Zr2ZnAl (Cmmm, #65) by PBEsol → unit cell volume 146.2 Å³, number of atoms in the cell 8
Ca4CdO5 (P4/nmm) by r²SCAN → unit cell volume 272.4 Å³, number of atoms in the cell 20
AgCu3In4Te8 (P1, #1) by r2SCAN+rVV10 → unit cell volume (16 atoms) 490.7 Å³
wurtzite CdSe by LDA → unit cell volume 108.1 Å³, number of formula units Z 2
AgPdO2 (I4_122, #98) by r²SCAN → unit cell volume (Z = 4) 215.7 Å³
NaB4F13 (P1) by r²SCAN → unit cell volume (Z = 1) 231.3 Å³
high cristobalite (SiO2) by PBEsol → unit cell volume (24 atoms) 411.0 Å³
CaGa2Bi2 (P63/mmc) by HSE06 → unit cell volume (Z = 2) 302.0 Å³
Zr3NiIrPdAl3 (P-6) by r²SCAN → unit cell volume 152.7 Å³, number of atoms in the cell 9
IrCuAl4 (C2/m, #12) by MS0 → unit cell volume (12 atoms) 168.5 Å³
Ti3PdC (I4/mcm) by r²SCAN → unit cell volume (Z = 4) 283.8 Å³, volume per atom 14.19 Å³
InAl2PAs2 (I-4m2, #119) by PET-OMat-S+D3(BJ) (machine-learned potential) → unit cell volume 282.7 Å³, number of formula units Z 2
ScCuO3 (R-3c, #167) by PBEsol+U → unit cell volume (hexagonal axes) 294.9 Å³, number of atoms in the cell 30
ordered Na0.5Li0.5ScTe2 (P4/mmm, #123) by PBEsol → unit cell volume 203.8 Å³, number of atoms in the cell 8
ZnBe3Se4 (P3m1) by HSE06 → unit cell volume 148.3 Å³, number of atoms in the cell 8
Ta5RuB4 (Pmm2, #25) by PBE → unit cell volume 246.2 Å³, number of formula units Z 2
Fe2PtNi (Cmmm) by PBEsol → unit cell volume (8 atoms) 98.35 Å³
Ce2(CN2)N2 (P-3m1) by r2SCAN+rVV10 → unit cell volume 104.7 Å³, number of formula units Z 1, volume per atom 14.96 Å³
Nb4ZnSi (P4/mcc) by PBEsol → unit cell volume (12 atoms) 193.8 Å³
Y6Ni2Pb (Immm) by r²SCAN → unit cell volume (36 atoms) 941.4 Å³
ordered LaScHf0.5Zr0.5Pt2 (C222, #21) by PET-OMat-S (machine-learned potential) → unit cell volume 467.2 Å³, number of atoms in the cell 20, volume per atom 23.36 Å³
Mg30SiTe32 (Cm, #8) by r2SCAN+rVV10 → unit cell volume (Z = 2) 4208 Å³, volume per atom 33.40 Å³
Sn2GeTe4 (C2/m, #12) by LDA → unit cell volume 418.1 Å³, number of formula units Z 2
NaTi4Te8 (R-3m) by r2SCAN+rVV10 → unit cell volume (hexagonal axes) 1151 Å³, number of formula units Z 3
Hf4BN3 (C2/m, #12) by r²SCAN → unit cell volume 194.7 Å³, number of atoms in the cell 16, volume per atom 12.17 Å³
SrPdZn4 (F-43m, #216) by SevenNet-0 (machine-learned potential) → unit cell volume 438.0 Å³, number of formula units Z 4
Na2LiNp3Se6 (C2/m, #12) by r2SCAN+rVV10 → unit cell volume (Z = 2) 620.6 Å³
CaCu3Ge4O12 (Im-3) by MACE-MPA-0 (machine-learned potential) → unit cell volume (40 atoms) 395.3 Å³
Hf4AgGa (I422, #97) by AM05 → unit cell volume 233.4 Å³, number of formula units Z 2
Ta2O5 (Cmmm) by PBE → unit cell volume (Z = 2) 198.0 Å³
CdHgSe2 (P3m1) by PET-OMAD-S (machine-learned potential) → unit cell volume 113.9 Å³, number of atoms in the cell 4
Fe2RhPt (P4/mmm, #123) by r²SCAN → unit cell volume (4 atoms) 54.12 Å³